1. NiCdK₂Cl₆ (R3̄m): r2SCAN+U+rVV10 E_hull 50 meV/atom, crystal density 3.05 g/cm3
2. melilite-type CoBa₂Ge₂O₇, at T = 600 K: r2SCAN+U median free path of the heat carriers 14 nm, median speed of heat-carrying phonons 2.3 km s⁻¹, median relaxation time of heat-carrying phonons 6.4 ps
3. ZnPd₃La₂Sb₄ (P4̄m2): r2SCAN unscreened Drude plasma frequency ħω_p 3.08 eV, minimum unscreened ħω_p over polarizations 1.48 eV, lowest-energy plasmon 13.42 eV, opaque-surface solar absorptance α_sol 47 %, T_lum (film thickness 10 nm) 24 %, spectral extent of optical hyperbolicity 0.00 eV
4. RhGdSi (Pnma), (001) slab, top layer a half-occupied layer of Si, then a half-occupied layer of Rh, a half-occupied layer of Rh, a half-occupied layer of Si and Gd: r2SCAN tensile surface stress τ averaged over in-plane directions 1.0 N/m
5. La4MgGa (Pm): r2SCAN site-projected magnetic moment of Mg 0.06 Bohr magnetons
6. YGdO₂Te (I4mm): HSE06 calculated direct band gap 2.19 eV, calculated Eg (with SOC) 1.79 eV
7. W₂AgSrO₈ (P1̄): r2SCAN mean Bader charge on silver atoms 1.07 e, mean Bader charge on strontium atoms 1.71 e, mean Bader charge on tungsten atoms 3.08 e, mean Bader charge on oxygen atoms -1.12 e
8. orthoferrite ytterbium ferrite: BLYP enthalpy of formation -2.23 eV atom⁻¹
9. Pt₅Rh₂Fe₂ (Fmmm): r2SCAN Js 0.88 T, spin polarization at the Fermi level -11 %
10. CrBa₂N₃ (P1̄), at T = 300 K: r2SCAN phononic part of the thermal conductivity for heat flow along the crystallographic a axis 2.5 W/m-K, κL along b 3.0 W/m-K, c-axis lattice thermal conductivity 3.1 W/m-K
11. Sn₂La₄P (C2/m): r2SCAN closest La–P contact distance 2.93 Å, closest Sn–Sn contact distance 2.97 Å
12. Zr₇Sr₂O₁₆ (R3̄), holes: HSE06+SOC S at carrier concentration 1e+18 cm⁻³ and T = 900 K 764 μV K⁻¹, S at carrier concentration 1e+19 cm⁻³ and T = 900 K 566 μV K⁻¹, S at carrier concentration 1e+20 cm⁻³ and T = 900 K 368 μV K⁻¹, S at carrier concentration 1e+21 cm⁻³ and T = 900 K 176 μV K⁻¹
13. Mn4Ni5Si3 (Amm2): r2SCAN maximum ρλ over the transport axes 31.9 ×10⁻¹⁶ Ω m²
14. Ho4Si2O7S3 (I41/amd): r2SCAN electron mass m* in the basal (ab) plane 1.9 m₀, conduction-band effective mass along c 0.97 m₀
15. CrLaGe₃ (P6₃/mmc): r2SCAN orbital-resolved DOS at EF for La 5d (eV⁻¹ per La atom) 0.18, orbital-resolved DOS at EF for La 4f (eV⁻¹ per La atom) 0.097, orbital-resolved DOS at EF for Cr 3d (eV⁻¹ per Cr atom) 0.46, orbital-resolved DOS at EF for Ge 4s (eV⁻¹ per Ge atom) 0.033, orbital-resolved DOS at EF for Ge 4p (eV⁻¹ per Ge atom) 0.14
16. ordered In₀.₅Al₀.₅F₂ (C2/m): r2SCAN+rVV10 me* 0.68 m₀